Calculated properties

Calculations on recoil-free γ-ray resonance absorption by iron-57 in ordered FeGe0.5Si0.5 [No. 123] with DFT-r2SCAN yield a δIS (Fe, rel. to α-Fe) of 0.33 mm/s, a quadrupole splitting ΔEQ of Fe of 0.06 mm/s, an iron electric field gradient (Vzz) of 0.35 ×10²¹ V/m² and an EFG asymmetry (Fe) of 0.00.